Calculated properties

Within DFT-r2SCAN, Sc4Ru3Si in #123 is found to have an E_hull of 67 meV per atom, a cohesive energy of 5.61 eV/atom, a density of states at the Fermi level of 0.50 per eV per atom, a band-structure Sommerfeld coefficient γ_band of 9.44 mJ/(mol K²) and a crystal density of 6.39 g/cm3.

Within DFT-r2SCAN, Mg2AgGe2 in #127 is found to have an E_hull of 130 meV per atom, a cohesive energy of 2.89 eV/atom, a density of states at the Fermi level of 0.29 per eV per atom, a band-structure Sommerfeld coefficient γ_band of 3.35 mJ/(mol K²) and a crystal density of 5.24 g/cm3.

Within DFT-r2SCAN, MnAgAuAl in #216 is found to have an E_hull of 71 meV per atom, a cohesive energy of 3.52 eV/atom, a density of states at the Fermi level of 0.35 per eV per atom, a band-structure Sommerfeld coefficient γ_band of 3.36 mJ/(mol K²), a crystal density of 9.99 g/cm3 and a ΔHf (incl. SOC) of -0.256 eV/atom.

Within DFT-r2SCAN, Y2CoGa in #123 is found to have an E_hull of 44 meV per atom, a cohesive energy of 4.37 eV/atom, a density of states at the Fermi level of 0.42 per eV per atom, a band-structure Sommerfeld coefficient γ_band of 3.96 mJ/(mol K²) and a crystal density of 5.96 g/cm3.

Within DFT-r2SCAN, Hf2TaPd in #123 is found to have an E_hull of 56 meV per atom, a cohesive energy of 6.53 eV/atom, a density of states at the Fermi level of 0.67 per eV per atom, a band-structure Sommerfeld coefficient γ_band of 6.32 mJ/(mol K²), a crystal density of 14.14 g/cm3 and a ΔHf (incl. SOC) of -0.335 eV/atom.

Within DFT-r2SCAN, Y2IrPd3In2 in #156 is found to have an E_hull of 47 meV per atom, a cohesive energy of 4.86 eV/atom, a density of states at the Fermi level of 0.53 per eV per atom, a band-structure Sommerfeld coefficient γ_band of 10.08 mJ/(mol K²), a crystal density of 9.52 g/cm3 and a ΔHf (incl. SOC) of -0.794 eV/atom.

Y2AuGa3 in Fmmm was studied in DFT-r2SCAN, where its E_hull equals 29 meV per atom, its cohesive energy equals 4.18 eV/atom, its density of states at the Fermi level equals 0.44 per eV per atom, its band-structure Sommerfeld coefficient γ_band equals 6.24 mJ/(mol K²), its crystal density equals 7.77 g/cm3 and its ΔHf (incl. SOC) equals -0.832 eV/atom.

Y7Rh20B14 in #69 was studied in DFT-r2SCAN, where its E_hull equals 4 meV per atom, its cohesive energy equals 6.25 eV/atom, its density of states at the Fermi level equals 0.35 per eV per atom, its band-structure Sommerfeld coefficient γ_band equals 34.4 mJ/(mol K²) and its crystal density equals 8.71 g/cm3.